First-principles data

[PET-OMat-S (machine-learned potential)] ZrBa2S2Se2 (I4/mmm): K_0 = 51 GPa
[r²SCAN+rVV10] AgTlK2Br5 (Cmc2_1): K 3p orbital occupancy per atom = 6.0, DOS-weighted average of E − E_VBM over occupied K 3p states = -12.90 eV, Tl 6s orbital occupancy per atom = 1.6, DOS-weighted average of E − E_VBM over occupied Tl 6s states = -4.61 eV, Tl 6p orbital occupancy per atom = 1.1, Ag 4d orbital occupancy per atom = 9.9
[HSE06+D3(BJ)] ordered ScInSe2.5S0.5 (Cm): calculated lowest direct bandgap = 1.679 eV, direction-averaged hole mass m_h (harmonic mean) = 0.415 m_0
[r²SCAN] Ga4Pd4Y3 (C2/m), neutral missing palladium atom (6-fold site), supercell of 33 atoms (remark: doubtful: the average over energy may be far from the value at the Fermi level itself, and can even change the other way): near-Fermi-level density of states (DOS, window half-width ≈ 0.4 eV) = 0.533 states/eV per atom